Simulation summary

trigonal Mg2Au2Ca3Sb4 (space group P-3m1)
functional: DFT-r2SCAN
volume of the conventional unit cell: 297.0 Å³
number of atoms in the cell: 11
volume per atom: 27.00 Å³

cubic Cu7Ru (space group Fm-3m)
functional: DFT-PBEsol
volume of the conventional unit cell: 374.9 Å³
number of atoms in the cell: 32

monoclinic BaN3Cl (space group P21/m)
functional: r2SCAN+rVV10
unit cell volume: 189.5 Å³
number of formula units Z: 2
volume per atom: 18.95 Å³

B2 RuV
functional: DFT-r2SCAN
volume of the conventional unit cell: 26.63 Å³
number of formula units Z: 1

orthorhombic PbAlCu6 (space group Pmm2)
functional: PET-OMAD-S (machine-learned potential)
volume of the conventional unit cell: 107.2 Å³
number of atoms in the cell: 8

tetragonal Cs2GeF2Cl4 (space group I4/mmm)
functional: DFT-r2SCAN
unit-cell volume (Z = 2): 512.1 Å³

tetragonal NiMgCs2O4 (space group I-4)
functional: r2SCAN+U
unit cell volume: 295.7 Å³
number of atoms in the cell: 16

monoclinic NiZrHfS4 (space group Cm)
functional: MACE-MPA-0+D3(BJ) (machine-learned potential)
unit cell volume: 258.9 Å³
number of formula units Z: 2

orthorhombic B3N2As (space group Imm2)
functional: DFT-PBEsol
unit cell volume: 97.65 Å³
number of atoms in the cell: 12

Ga3AlP4 (space group I-42m)
functional: r2SCAN+rVV10
volume of the unit cell (16 atoms): 322.9 Å³

tetragonal Al4As3PO16 (space group I-4)
functional: DFT-PBEsol
cell volume V (Z = 2): 777.4 Å³
volume per atom: 16.20 Å³

trigonal Pt4S3Se5 (space group P3m1)
functional: rev-vdW-DF2
cell volume: 235.7 Å³
number of formula units Z: 1

LaRh2P2 (space group P4/nmm)
functional: DFT-r2SCAN
cell volume: 169.6 Å³
number of formula units Z: 2

orthorhombic YTeF (space group Cmcm)
functional: PET-MAD-S 1.6 (machine-learned potential)
cell volume V (Z = 4): 300.9 Å³

Sr2MgSb2 (space group Cmc21)
functional: DFT-r2SCAN
volume of the unit cell: 686.0 Å³
number of formula units Z: 4

tetragonal NbSiBi (space group P4/nmm)
functional: DFT-r2SCAN
unit-cell volume (6 atoms): 117.4 Å³